With hybrid DFT (HSE06), we obtain for Zr3Se (Cmcm) (+4.5% uniaxial strain along [010]) a volume of 21.0 Å3/atom.
With DFT (r2SCAN), we obtain for Ti2CdI4 (C2/m) ((001) plane strained biaxially by -0.8%) a maximum first-shell bond length around cadmium of 4.077 Å and an ε_zz (z normal to the (001) plane) of 0.215 %.
Calculations on Rb3CuPd2F9 (C2/m) with r²SCAN+U yield an average Bader charge of Rb of 0.91 e, an average Bader charge of Cu of 1.42 e, an average Bader charge of Pd of 1.29 e and an average Bader charge of F of -0.75 e.
With r²SCAN+rVV10 shifted to the HSE06 gap, we obtain for Cs4TlCa3Br12 (Im-3m) a coefficient of direct absorption for 589 nm light of 0.023 per μm and a limiting efficiency of a 0.5-micrometre-thick solar cell based on the direct absorption spectrum of 3.3 %.